Computed values

Formula & Symmetry & Method & Remark & Result \\
\hline
GaPtF$_{6}$ & C2/m & rVV10 & - & volume of the unit cell 212.4 Å³; number of atoms in the cell 16 \\
ordered GaAs$_{0.2}$Sb$_{0.8}$ & P4/mmm & LDA & - & volume of the unit cell 210.2 Å³; number of atoms in the cell 10 \\
PdMoV & P4/nmm & r2SCAN+SOC & - & unit cell volume (6 atoms) 87.65 Å³ \\
MnCu & P4/mmm & HSE06 & doubtful: it relaxed to a cell whose proportions differ from the given one's by over 8% & unit cell volume 28.28 Å³; number of formula units Z 1 \\